Simulation summary

Compound, Space group, Theory, Lowest optical-branch frequency at the BZ center (negative for an imaginary mode) [1/cm]
Sc2MoO6, I-42m, PBEsol, 100.3